Computed values

According to r2SCAN meta-GGA, YPt8Sb2 (C2/m) has an EFG tensor eigenvalue Vzz for Y of 10.3 ×10²¹ V/m², an electric field gradient asymmetry η at the yttrium nucleus of 0.91, an EFG tensor eigenvalue Vzz for Sb of -5.24 ×10²¹ V/m², an electric field gradient asymmetry η at the antimony nucleus of 0.13, a magnitude of e²qQ/h at the Sb site of 68.9 MHz and a max. NQR freq. (Sb) of 20.6 MHz.
At the ωB97X level, cadmium cyanamide (CdCN2) (R-3m) ((0001) plane strained biaxially by -2.4%, remaining dimensions unchanged) shows a theoretical electronic band gap of 8.5 eV.
At the r²SCAN+rVV10 level, C11H18EuI2N4O3 (P-1) shows an avg. Bader vol. (N) of 14.1 Å^3, an avg. Bader vol. (H) of 5.9 Å^3, an avg. Bader vol. (Eu) of 17.7 Å^3, an avg. Bader vol. (C) of 9.5 Å^3, an avg. Bader vol. (O) of 14.8 Å^3 and an avg. Bader vol. (I) of 54.1 Å^3.
At the r²SCAN+rVV10 shifted to the HSE06 gap level, sodium gallium iodide (NaGa4I5) (I4/m) shows a refractive index in the long-wavelength limit of 2.66, a high-frequency dielectric constant ε∞ of 7.05, a n at 589 nm of 3.05, a long-wavelength Δn of 0.077, a birefringence value (Δn) at λ = 589 nm of 0.182 and a lowest photon energy with direct absorption coefficient α_dir ≥ 1 μm⁻¹ of 2.25 eV.